DFT results

cubic NbAg3Te4 [P-43m]
functional: r2SCAN and r2SCAN+rVV10
remark: signs depend on the cell's orientation
electronic term of the EO tensor element r41: 0.84 pm/V

Hf3NbTi2C6 [C2/m], neutral Hf-on-Ti antisite, 24-atom cell
functional: r2SCAN+SOC
density of states within about 0.4 eV of the Fermi energy: 0.180 states/eV per atom

tetragonal Al2PtNiCo2Mn2 [P-4m2]
functional: r2SCAN + SOC
μ_orb of Ni (spins ∥ c): 0.026 μB
μ_orb of Pt (spins ∥ c): 0.027 μB
orbital magnetic moment of nickel with spins along the a axis: 0.027 μB
orbital magnetic moment of platinum with spins along the a axis: 0.029 μB

monoclinic Pt9Ca2Sr [C2/m], Mg atom occupying a Ca lattice site, 1 in 6
functional: HSE06
substitution energy E_sub: 1.17 eV

trigonal Ag3RbTe2 [P-3m1], +1.6% biaxial strain in the (0001) plane
functional: r2SCAN+D4
min. optical phonon freq. at Γ (imag. as negative): 37.26 cm-1
average ε∞: 5.299
n_avg (long-wavelength limit, mean over directions): 2.302
ne − no: -0.120

Ag2CuAsS4 [I-4]
functional: the study of doping limits (r2SCAN, against HSE06's band edges)
n-type doping limit (E_CBM − EF): 0.524 eV
EF − EV at the p-type doping limit: -0.14 eV

HfSn2PtSe8 [P2/m]
functional: HSE06+D3
calculated smallest valence-to-conduction band gap at the same k-point: 1.037 eV

tetragonal AmRb2P4O12 [I-4]
functional: r2SCAN shifted to the HSE06 gap
n⊥c (λ = 589 nm): 1.63
nc(589 nm): 1.65

Rb4CaBr6 [R-3c], electrons
functional: HSE06 + SOC
maximum PF/τ at 300 K: 2.5 ×10¹⁰ W/(m K² s)
maximum PF/τ at 600 K: 6.9 ×10¹⁰ W/(m K² s)
maximum PF/τ at 900 K: 12 ×10¹⁰ W/(m K² s)

triclinic C11H11BrN2O2S [P-1]
functional: r2SCAN+rVV10
effective electron mass at 19° to the [1−11] direction: 3.0 m_e
effective electron mass at 20° to the [10−1] direction: 7.8 m_e
effective electron mass at 17° to the [111] direction: 20 m_e

cubic Fe5CuSe8 [F-43m]
functional: PET-OMat-S (machine-learned potential)
min. optical phonon freq. at Γ (imag. as negative): 15.64 cm-1

monoclinic AuIrSr6 [C2/m]
functional: r2SCAN+rVV10
luminous transmittance of a 10 nm thick film: 50 %
spectral width of the indefinite-permittivity range: 0.00 eV
average interband dielectric loss factor ε″ over the 800–2500 nm band: 25